Simulation summary

RbKTiO3 (P21/m) by r²SCAN => nearest-neighbour Ti–O distance 1.76 Å, nearest-neighbour K–O distance 2.68 Å, nearest-neighbour Rb–O distance 2.91 Å
YScSn (P4/nmm) by r²SCAN => nearest-neighbour Sc–Sn distance 3.07 Å, nearest-neighbour Y–Sn distance 3.20 Å
Mg₂Zr₄Ti (Cmmm) by r²SCAN => nearest-neighbour Zr–Ti distance 3.06 Å, smallest magnesium–magnesium separation d_min 3.10 Å, smallest zirconium–zirconium separation d_min 3.10 Å
Zr₂Fe₃Al (R3̄m) by r²SCAN => smallest iron–iron separation d_min 2.52 Å, nearest-neighbour Fe–Al distance 2.55 Å, nearest-neighbour Zr–Fe distance 2.95 Å
Co₂ZnAl₃ (P4/mmm) by r²SCAN => nearest-neighbour Co–Al distance 2.42 Å, nearest-neighbour Zn–Al distance 2.68 Å
Ni₂VGe (P4/mmm) by r²SCAN => nearest-neighbour Ni–Ge distance 2.57 Å, nearest-neighbour Ni–V distance 2.57 Å
CsNiFe₂Cl₈ (C2/m) by r2SCAN+U+rVV10 => nearest-neighbour Fe–Cl distance 2.22 Å, nearest-neighbour Ni–Cl distance 2.38 Å, nearest-neighbour Cs–Cl distance 3.46 Å
Y₆SbO₁₂ (R3̄) by r²SCAN => nearest-neighbour Sb–O distance 2.00 Å, nearest-neighbour Y–O distance 2.20 Å
Ba₁₂Ag₆Sn (Im3̄) by r²SCAN => smallest silver–silver separation d_min 2.84 Å, nearest-neighbour Ba–Ag distance 3.32 Å, nearest-neighbour Ba–Sn distance 4.06 Å
RbGaAs2O7 (P-1) by r²SCAN => nearest-neighbour As–O distance 1.66 Å, nearest-neighbour Ga–O distance 1.96 Å, nearest-neighbour Rb–O distance 2.86 Å
C₂₆H₂₈N₆O₄S₂ (P1̄) by r2SCAN+rVV10 => nearest-neighbour H–N distance 1.03 Å, nearest-neighbour C–H distance 1.08 Å, nearest-neighbour C–O distance 1.23 Å, nearest-neighbour C–N distance 1.33 Å, smallest carbon–carbon separation d_min 1.38 Å, nearest-neighbour O–S distance 1.51 Å
Sr2ScGaSe5 (Cmc21) by r2SCAN+rVV10 => nearest-neighbour Ga–Se distance 2.34 Å, nearest-neighbour Sc–Se distance 2.60 Å, nearest-neighbour Sr–Se distance 3.07 Å
Cs₅TlI₆ (C2/m) by r2SCAN+rVV10 => nearest-neighbour Tl–I distance 3.58 Å, nearest-neighbour Cs–I distance 3.78 Å
TiH₂I₃ (P6₃/mmc) by r2SCAN+U+rVV10 => smallest hydrogen–hydrogen separation d_min 0.75 Å, nearest-neighbour Ti–I distance 2.81 Å
Ta₄Zn₃ (P6/mmm) by r²SCAN => smallest tantalum–tantalum separation d_min 2.44 Å, smallest zinc–zinc separation d_min 2.51 Å
Nb₆VW₂ (C2/m) by r²SCAN => nearest-neighbour V–W distance 2.71 Å, smallest niobium–niobium separation d_min 2.72 Å, nearest-neighbour Nb–W distance 2.76 Å
K₃Ce₃HfS₈ (R3̄m) by r2SCAN+rVV10 => nearest-neighbour Hf–S distance 2.59 Å, nearest-neighbour Ce–S distance 2.83 Å, nearest-neighbour K–S distance 3.18 Å
Tl2NpBr8 (C2/m) by r2SCAN+rVV10 => nearest-neighbour Np–Br distance 2.74 Å, nearest-neighbour Tl–Br distance 2.92 Å
CsRb2UF8 (I-4m2) by r2SCAN+U => nearest-neighbour U–F distance 2.20 Å, nearest-neighbour Rb–F distance 2.88 Å, nearest-neighbour Cs–F distance 2.94 Å
EuO(NO₃) (Aem2) by r2SCAN+rVV10 => nearest-neighbour N–O distance 1.19 Å, nearest-neighbour Eu–O distance 2.28 Å
Ca₃Rh₂Si₄ (C2/m) by r²SCAN => nearest-neighbour Rh–Si distance 2.32 Å, nearest-neighbour Ca–Si distance 2.99 Å
Tl₃Ho₂ScS₆ (C2/m) by r2SCAN+rVV10 => nearest-neighbour Sc–S distance 2.61 Å, nearest-neighbour Ho–S distance 2.71 Å, nearest-neighbour Tl–S distance 3.17 Å
Sr₃BiP (Pm3̄m) by r2SCAN+rVV10 => nearest-neighbour Sr–P distance 2.86 Å, nearest-neighbour Sr–Bi distance 4.05 Å
MgMn(CO₃)₂ (R3̄) by r2SCAN+U => nearest-neighbour C–O distance 1.29 Å, nearest-neighbour Mg–O distance 2.09 Å, nearest-neighbour Mn–O distance 2.21 Å